Simulation summary

Compound; Symmetry; Method; Unit-cell volume (Z = 4) [Å³]; Volume per atom [Å³]
orthorhombic N1 Sn1 Sr2; Cmcm, orthorhombic; rev-vdW-DF2; 405.8; 25.36